DFT results

1. KBaPtInTe4 [I4/mcm]: r2SCANh unit cell volume (Z = 4) 1056 Å³, volume per atom 33.00 Å³
2. TaWCN [Pmm2]: DFT (PBE) unit cell volume (Z = 2) 86.39 Å³
3. Hg6Zn4Se2TeS7 [Pm]: PET-OMat-S (machine-learned potential) unit cell volume 515.0 Å³, number of atoms in the cell 20
4. Bi₃InMo₂O₁₂ [C2/c]: r2SCAN meta-GGA unit cell volume 1029 Å³, number of formula units Z 4
5. Ag₃Au [Fm3̄m]: SCAN unit cell volume (Z = 4) 273.2 Å³, volume per atom 17.07 Å³
6. tellurium [P3₁21]: rVV10 unit cell volume 106.6 Å³, number of atoms in the cell 3
7. Hg₂SeS [Cm]: DFT (PBEsol) unit cell volume 433.0 Å³, number of formula units Z 4
8. Sr₂Pt₅Si₄ [Fmmm]: r2SCAN meta-GGA unit cell volume 834.7 Å³, number of atoms in the cell 44, volume per atom 18.97 Å³